Q: What does r2SCAN+U shifted to the HSE06 gap give for Li<sub>2</sub>CoF<sub>4</sub> in #12?
A: The index of refraction at 589 nm for light polarized 5° from the c-axis is 1.44, the index of refraction along b at a wavelength of 589 nm is 1.46 and the refractive index n for 589 nm light polarised nearly normal to the b–c plane is 1.46.